Formula & Space group & Method & Remark & Result \\
\hline
PdAuIn2 & P-3m1 & r²SCAN & - & magnetic moment 0.00 μB/formula unit \\
Hf2S5 & P42/nmc & r2SCAN+rVV10 & - & net moment per formula unit 0.00 μB \\
Cu2FeF6 & P21/c & r2SCAN+U & - & magnetic moment 0.00 μB/formula unit \\
Y4CoInGe4 & C2/m & r²SCAN & - & total magnetic moment per formula unit 0.00 μB \\
nickel ditelluride & R-3m & r2SCAN+rVV10 & - & total magnetic moment 0.00 μB per formula unit \\
HfTaTe & P4/nmm & optB86b-vdW & - & magnetic moment 0.00 μB/formula unit \\
TbAl2C2 & P-3m1 & r²SCAN & 4f moments left out & magnetic moment 0.00 μB per formula unit \\
La2SiN3 & C2/m & r²SCAN & - & total magnetic moment per formula unit 0.00 μB \\
Er2NiSn6 & Cmmm & LDA & 4f moments left out & magnetic moment per formula unit 0.00 μB \\
Ca2Cu(PO4)2 & C2/m & r²SCAN & - & total magnetic moment per formula unit 0.00 μB \\
Eu2CuBe3Ge4 & P-4m2 & PBE & - & total magnetic moment 13.73 μB per formula unit \\
KMg2PCl2 & P-3m1 & r2SCAN+rVV10 & - & magnetic moment 0.00 μB per formula unit \\
WMn2Zn & P4/mmm & HSE06 & another spin order may be lower & net magnetic moment 5.74 μB per formula unit \\
YPt2Al2 & I4/mmm & PBEsol & - & magnetic moment per formula unit 0.00 μB \\
Mo3Co4Sn2 & P-3m1 & r²SCAN & another spin order may be lower & magnetic moment 7.19 μB per formula unit \\
UPb & I41/amd & HSE06 & other calculations of this phase find no net moment & magnetic moment 3.14 μB per formula unit \\
NaAuTe & Pmma & r2SCAN+rVV10 & - & net moment per formula unit 0.00 μB \\
Ni3Li & Pmm2 & LDA & another spin order may be lower & total magnetic moment 1.13 μB/formula unit \\
LaCdAsI2 & R3m & r2SCAN+rVV10 & - & magnetic moment 0.00 μB per formula unit \\
MoNi8 & I4/mmm & r2SCAN+rVV10 & - & total magnetic moment 1.7 μB/formula unit \\
RuFe & R-3m & LDA & not the ground state & net moment 1.29 μB/formula unit \\
ZrTaV2Se6 & P21 & r2SCAN+rVV10 & - & net magnetic moment 0.00 μB per formula unit \\
Cu24Al7Si & Imm2 & r²SCAN & - & total spin moment per formula unit 0.00 μB \\
Ca16Al24Cr3O60(SeO4) & I-4 & r²SCAN & - & magnetic moment per formula unit 0.00 μB \\